First-principles data

compound  symmetry  theory  remark  result
α-MnS  Fm-3m  r²SCAN+D3  D3 may have made this false; in its own antiferromagnetic order  total spin moment 0.00 μB per formula unit
MnAlO$_3$  R-3  PBEsol  not the ground state  net moment 4.0 μB/formula unit
CsAuU$_2$V$_2$O$_{12}$  Pc  r2SCAN  -  total magnetic moment 0.00 μB per formula unit
Li$_5$Si$_2$  R-3m  PBE  -  total magnetic moment 0.00 μB per formula unit
V2B  I4/mcm  r2SCAN  -  magnetic moment per formula unit 0.00 μB
Li$_3$Sb(OH)$_6$F$_2$  C2/m  r²SCAN+rVV10  -  total magnetization 0.00 μB per formula unit
K$_6$Mn$_3$Br$_{14}$  P3  r²SCAN+U+rVV10  -  total spin moment 13.00 μB/formula unit
UPt$_2$Si$_2$  P4/nmm  PBEsol  other calculations of this phase find no net moment  net magnetic moment 2.02 μB/formula unit
PdPt$_3$Hg$_4$  P4/mmm  PBEsol  -  magnetic moment 0.00 μB per formula unit
Ce2Cl3Br3  Pm  PBE+D3  another spin order may be lower  total magnetization 2.0 μB per formula unit
Zr$_2$CuCd  Fm-3m  PBE  -  total spin moment 0.00 μB/formula unit
LiLaYAuO6  P21  r2SCAN  -  magnetic moment 0.00 μB per formula unit
LaBiO$_4$  C2/c  r2SCAN  -  total magnetic moment 0.00 μB/formula unit
Na3OCl  Pm-3m  r2SCAN  -  net magnetic moment 0.00 μB per formula unit
Cu2FeSnS4  Fmm2  HSE06  -  total spin moment 0.00 μB/formula unit
NaBaSn  Imm2  r²SCAN+rVV10  -  net moment per formula unit 0.00 μB